Computed values

formula; space group; functional; resistivity–mean free path product along the worst axis [×10⁻¹⁶ Ω m²]
lanthanum nickel germanide (La₂Ni₂Ge); Immm; r2SCAN; 35.1
intermetallic Sr₂Pd₂Bi; Immm; r2SCAN+rVV10; 377
LaPdIn5; P4/mmm; r2SCAN; 18.6
La5Te5S2; C2/m; r2SCAN+rVV10; 219
magnesium iridium silicide (MgIr₂Si); Cmcm; r2SCAN; 24.5
intermetallic Y₃Ag₃Ga₈; Immm; r2SCAN; 49.3
magnesium palladium antimonide (MgPd₉Sb₂); P4/mmm; r2SCAN; 43.7
Ag₃IrI₂Cl₆; C2/m; r2SCAN+rVV10; 98.2
gold indium silicide (Au₆In₂Si); R-3m; r2SCAN; 14.6
intermetallic Ca₃Zn₃Ga; C2/m; r2SCAN; 39.9
intermetallic SrAuIn₄; Cmcm; r2SCAN; 23.5
Ir4Sn3Si; Pm; r2SCAN; 24.6